crystal	theory	remark	interfacial normal stiffness [GPa/nm]
bilayer Mn(OH)2	r2SCAN+rVV10	this method failed a lab check: normal stiffness	156.2